First-principles data

ordered Na0.5Li0.5GaSe2 (C2221); r²SCAN; unit cell volume (32 atoms) 827.3 Å³; volume per atom 25.85 Å³
PdO2 (P42/mnm); HSE06; cell volume V (Z = 2) 62.22 Å³; volume per atom 10.37 Å³
PtAg3 (I4/mmm); EAM (force field); conventional cell volume (Z = 2) 126.8 Å³
La3SnN (Pm-3m); r²SCAN; unit cell volume 133.5 Å³; number of atoms in the cell 5
ThCuAsSe (P3m1); r²SCAN; unit cell volume (Z = 1) 97.56 Å³
LaMn6Sn4Ge2 (P6/mmm); MACE-MPA-0 (machine-learned potential); cell volume V (Z = 1) 228.5 Å³
chalcopyrite LiGaTe2 (I-42d); PBE; unit cell volume 492.1 Å³; number of atoms in the cell 16
La4YSb5 (I4/m); r²SCAN+rVV10; unit-cell volume 675.6 Å³; number of formula units Z 2
TlOH (P3m1); rev-vdW-DF2; unit cell volume (3 atoms) 55.56 Å³
Pt4PdNi7 (P-1); PET-OMat-S (machine-learned potential); unit cell volume (12 atoms) 155.2 Å³
ordered WSe0.5Te1.5 (P3m1); rVV10; cell volume 151.3 Å³; number of atoms in the cell 6
Sc2VO5 (P1); r²SCAN+U; conventional cell volume 440.8 Å³; number of atoms in the cell 40; volume per atom 11.02 Å³
InSiO3 (P-31m); r²SCAN; unit cell volume (Z = 2) 133.4 Å³
LiAg2SbSe4 (P-42m); r²SCAN; unit cell volume 277.7 Å³; number of atoms in the cell 8
ordered Cd3As1.5P0.5 (R-3m); PET-MAD-S 1.6 (machine-learned potential); cell volume V (hexagonal axes, 30 atoms) 759.4 Å³
SnSiC2 (Cm); SevenNet-l3i5 (machine-learned potential); unit cell volume 313.2 Å³; number of formula units Z 6
LiPt4Ni2Pd2 (Imm2); r²SCAN; conventional cell volume (18 atoms) 250.7 Å³
PtIn2 (Fm-3m); r²SCAN; volume of the conventional unit cell 263.8 Å³; number of formula units Z 4
cubic LaAlO3; RPBE; unit cell volume (Z = 1) 56.42 Å³
dhcp Al; PET-OMat-S (machine-learned potential); unit-cell volume (4 atoms) 65.78 Å³
Cu3AgBr4 (P-43m); AM05; cell volume V 194.9 Å³; number of formula units Z 1
FrK3I4 (P2/c); r²SCAN+rVV10; cell volume V (Z = 2) 757.1 Å³; volume per atom 47.32 Å³
Cs6Co4O11 (C2/m); r²SCAN+U; volume of the unit cell 950.0 Å³; number of atoms in the cell 42
ordered Ba0.5Ca0.5GeO3 (P4/mmm); rigid-ion Morse (force field); cell volume 112.7 Å³; number of atoms in the cell 10
AcScS3 (Pnma); r²SCAN+rVV10; cell volume V 473.2 Å³; number of atoms in the cell 20
GeSbS3 (R-3); rVV10; volume of the unit cell (hexagonal axes, 30 atoms) 735.8 Å³; volume per atom 24.53 Å³
β-Be(OH)2; r²SCAN; conventional cell volume (20 atoms) 147.6 Å³
EuH2B2O3 (P31m); r²SCAN; unit cell volume 71.60 Å³; number of formula units Z 1
LiBeAs (P4/nmm); PET-OMat-S (machine-learned potential); cell volume V 86.88 Å³; number of atoms in the cell 6; volume per atom 14.48 Å³
Na2SrPbI6 (R3); r²SCAN+SOC; unit cell volume (hexagonal axes, 30 atoms) 1262 Å³; volume per atom 42.07 Å³
RbKNaH3 (P21/m); r²SCAN; unit cell volume 250.8 Å³; number of formula units Z 2
FeAlO3 (R-3); r²SCAN+U; unit cell volume (hexagonal axes) 281.4 Å³; number of formula units Z 6